Computed values

compound  symmetry  system  functional  volume [Å³ per atom]
MgScPt intermetallic  #63  -3% (001) biaxial strain  DFT (r2SCAN)  18.1